At the r²SCAN level, tetragonal AlZrAg₂ (#99) shows a stiffness coefficient c11 of 133 GPa, a stiffness coefficient c12 of 94.7 GPa, a stiffness coefficient c13 of 101 GPa, a stiffness coefficient c33 of 115 GPa, a stiffness coefficient c44 of 69.1 GPa and a stiffness coefficient c66 of 49.7 GPa.
According to r²SCAN+rVV10, hexagonal ZnO(0001)A on a rhombohedral RbLuO₂(0001) substrate has a work of separation (WoS) of 0.67 J/m² and a smallest cross-interface atomic separation of 2.86 angstrom.
According to r²SCAN, orthorhombic MoTiW₂Te₈ (#25) has a N(E) within ~0.4 eV of E_F of 0.408 states/eV per atom.
According to HSE, trigonal CdMg₂O₃ (#164) (at 4 GPa) has an atomic volume of 10.3 Å^3/atom.
According to r²SCAN, monoclinic In₂KAgO₂ (#8) has a N(E) within ~0.2 eV of E_F of 0.249 states/eV per atom.
According to r²SCAN+rVV10, trigonal Nb₃SeBr₆Cl (#156) has a layer exfoliation energy of 16.3 meV/Å², an exfoliation energy per atom of 64 meV/atom, a vacuum level shift ΔE_vac across the layer of 0.67 eV, a layer thickness between outermost atomic planes of 3.59 angstrom and a layer strain upon isolation from the bulk of 0.0 %.
According to r²SCAN+rVV10, triclinic H₃O₅Tc (#1) has a calculated direct band gap of 3.65 eV.
In the lab, CrF2 (P21/c) shows an ordered moment of 4 μB (distorted rutile, for Cr). At the r²SCAN-L level, monoclinic CrF₂ (#14) shows a Cr spin magnetic moment m_s of 3.04 Bohr magnetons.
According to r²SCAN, monoclinic CuZr₂Si₂ (#12) (remark: metallic, and in good metals electrons carry most of the heat) has a B/G of 1.56, a longitudinal sound velocity of 6.80 km s⁻¹, a transverse sound velocity of 3.99 km s⁻¹, an average sound velocity of 4.43 km s⁻¹, a Debye temperature of 519 K and a κ_ph,min of 1.3 W/(m·K).
According to PBEsol+DMFT at 600 K with a fixed double counting, paramagnetic, monoclinic MoWTa₃ (#12) has a PM-state E_gap (DMFT) of 0.0 eV, a ratio of the DMFT effective mass to the band mass of 1.02, a DMFT Sommerfeld coefficient per mole of formula units of 9.2 mJ/(mol K²), a largest DMFT instantaneous on-site magnetic moment (z component) of 1.71 Bohr magnetons and a largest long-lived local moment of the paramagnet along a single axis from dynamical mean-field theory of 0.07 Bohr magnetons.
According to r²SCAN, ScTaFe2 (P4/mmm) has a wavelength of the reflectance dip of 550 nm and a dip reflectance of 49 %.
According to r²SCAN, cubic AlNiCoSc (#216) has a Co–Al nearest-neighbor distance of 2.60 angstrom, a Ni–Al nearest-neighbor distance of 2.60 angstrom and a Sc–Co nearest-neighbor distance of 2.60 angstrom.